DFT results

crystal & symmetry & method & remark & result \\
\hline
Ag5 Pd3 & No. 65 & r2SCAN & - & Ep,mid/Ep,max of the three principal plasma energies 0.99; total solar absorptance of a smooth, flat surface 35 %; daylight transmittance at a film thickness of 10 nm 34 %; LSPR quality factor −ε′/ε″ (λ = 633 nm) 0.42; R(633 nm) 57 %; polarization-dependent reflectance difference (633 nm) 2 points \\
Pm4HgS2 & R-3m & r2SCAN+rVV10 & - & Ep,mid/Ep,max of the three principal plasma energies 1; total solar absorptance of a smooth, flat surface 47 %; daylight transmittance at a film thickness of 10 nm 44 %; LSPR quality factor −ε′/ε″ (λ = 633 nm) 0.33; R(633 nm) 51 %; polarization-dependent reflectance difference (633 nm) 2 points \\
C1 Ni6 Sc2 & No. 123 & r2SCAN & - & Ep,mid/Ep,max of the three principal plasma energies 1; total solar absorptance of a smooth, flat surface 44 %; daylight transmittance at a film thickness of 10 nm 24 %; LSPR quality factor −ε′/ε″ (λ = 633 nm) 0.21; R(633 nm) 59 %; polarization-dependent reflectance difference (633 nm) 18 points \\
Te3 Zr2 & No. 148 & r2SCAN & - & Ep,mid/Ep,max of the three principal plasma energies 1; total solar absorptance of a smooth, flat surface 59 %; daylight transmittance at a film thickness of 10 nm 45 %; LSPR quality factor −ε′/ε″ (λ = 633 nm) 0.00; R(633 nm) 38 %; polarization-dependent reflectance difference (633 nm) 11 points \\
C4 Hf1 Ta3 & No. 65 & r2SCAN & - & Ep,mid/Ep,max of the three principal plasma energies 0.99; total solar absorptance of a smooth, flat surface 36 %; daylight transmittance at a film thickness of 10 nm 54 %; LSPR quality factor −ε′/ε″ (λ = 633 nm) 0.87; R(633 nm) 61 %; polarization-dependent reflectance difference (633 nm) 3 points \\
Hf2 S2 Se1 & No. 156 & r2SCAN & - & Ep,mid/Ep,max of the three principal plasma energies 1; total solar absorptance of a smooth, flat surface 52 %; daylight transmittance at a film thickness of 10 nm 30 %; LSPR quality factor −ε′/ε″ (λ = 633 nm) 0.00; R(633 nm) 35 %; polarization-dependent reflectance difference (633 nm) 23 points \\
CuPt-ordered In2SbAs & No. 160 & r2SCAN & only rough, in a semimetal & Ep,mid/Ep,max of the three principal plasma energies 1 \\
Ga1 Li1 Mg1 & No. 129 & r2SCAN & - & Ep,mid/Ep,max of the three principal plasma energies 1; total solar absorptance of a smooth, flat surface 28 %; daylight transmittance at a film thickness of 10 nm 19 %; LSPR quality factor −ε′/ε″ (λ = 300 nm) 1.38; R(300 nm) 71 %; polarization-dependent reflectance difference (300 nm) 19 points \\
C1 Mg8 N4 O7 Ta1 Ti3 & No. 186 & r2SCAN & - & Ep,mid/Ep,max of the three principal plasma energies 1; total solar absorptance of a smooth, flat surface 70 %; daylight transmittance at a film thickness of 200 nm 5 %; LSPR quality factor −ε′/ε″ (λ = 555 nm) 0.00; R(555 nm) 13 %; polarization-dependent reflectance difference (555 nm) 2 points \\